First-principles data

formula  space group  theory  result
stishovite (silicon(IV) oxide)  -  BKS (force field)  conventional cell volume 45.75 Å³; number of atoms in the cell 6; volume per atom 7.625 Å³
InGeSe3  P-31m  r2SCAN+rVV10  conventional cell volume (Z = 2) 256.1 Å³
MgSr2Sb2  Cmc21  SevenNet-0 (machine-learned potential)  conventional cell volume 693.2 Å³; number of formula units Z 4
Nb5TaN6  P-62m  GGA-PBEsol  conventional cell volume 125.1 Å³; number of formula units Z 1
Heusler SnFe2Ti  Fm-3m  GGA-PBE  conventional cell volume (Z = 4) 219.8 Å³
Mn5GeTe3  P4/nmm  r2SCAN+rVV10  conventional cell volume 446.4 Å³; number of formula units Z 2; volume per atom 24.80 Å³
SnTi3Mg2O10  Cm  LDA  conventional cell volume (Z = 2) 366.3 Å³; volume per atom 11.45 Å³
InZnCuTi  F-43m  optB88-vdW  conventional cell volume (Z = 4) 257.2 Å³
Mo2CaBaO8  I-4  MS-PBEl  conventional cell volume 373.4 Å³; number of atoms in the cell 24
K2Mn7S8  C2  r²SCAN  conventional cell volume (34 atoms) 873.1 Å³
Rb2LiBP2  C2/m  r2SCAN+rVV10  conventional cell volume (24 atoms) 630.5 Å³; volume per atom 26.27 Å³
Y2Hf2Ir3  R-3m  r²SCAN  conventional cell volume (hexagonal axes) 439.3 Å³; number of formula units Z 3; volume per atom 20.92 Å³
GaIn2SbAs2  I-4m2  GGA-PBE  conventional cell volume (12 atoms) 356.8 Å³
SnNaTeI  P4/nmm  r2SCAN+rVV10  conventional cell volume 520.5 Å³; number of atoms in the cell 16
HfZrSe2Te2  P2/m  rVV10  conventional cell volume (6 atoms) 173.3 Å³; volume per atom 28.88 Å³
SnZnCs6Te6  Cm  GGA-PBEsol  conventional cell volume (28 atoms) 1326 Å³; volume per atom 47.36 Å³
RhV  Cmmm  r²SCAN  conventional cell volume 107.0 Å³; number of atoms in the cell 8
zinc-blende indium monoantimonide  -  LDA  conventional cell volume (Z = 4) 270.2 Å³; volume per atom 33.77 Å³
C12H9Cl4N2O2  P-1  r2SCAN+rVV10  conventional cell volume (Z = 2) 646.7 Å³
NbN (niobium(III) nitride)  Fm-3m  r²SCAN  conventional cell volume 85.79 Å³; number of formula units Z 4
ZnCu2Ti  F-43m  WC  conventional cell volume 207.1 Å³; number of atoms in the cell 16; volume per atom 12.95 Å³
Ni3Pt3Fe2  Pmm2  PET-OMat-S (machine-learned potential)  conventional cell volume (Z = 1) 104.8 Å³
Rb2HSeI  P21/m  GGA-PBEsol  conventional cell volume 361.3 Å³; number of formula units Z 2
half-Heusler RhScTe  -  AM05  conventional cell volume (12 atoms) 241.3 Å³
HfTe2 (hafnium(IV) telluride)  C2/m  PBE+D3(BJ)  conventional cell volume 171.6 Å³; number of formula units Z 2
Ta5VRhNi  Pmm2  r²SCAN  conventional cell volume (Z = 1) 128.3 Å³
HgCdSSe  Pmm2  LDA  conventional cell volume 104.7 Å³; number of formula units Z 1; volume per atom 26.17 Å³
AuLaAs2  P21/m  r²SCAN  conventional cell volume (16 atoms) 365.9 Å³
LuScO3 (lutetium scandium oxide)  P3m1  WC  conventional cell volume (Z = 1) 58.72 Å³
InNb8Hf4Si12Sb8Te4  Cmmm  r2SCAN+rVV10  conventional cell volume 1481 Å³; number of formula units Z 2
Al2Zn15La2  R-3m  r²SCAN  conventional cell volume (hexagonal axes) 934.8 Å³; number of formula units Z 3
GaVO4  F-43m  TM  conventional cell volume (Z = 4) 544.4 Å³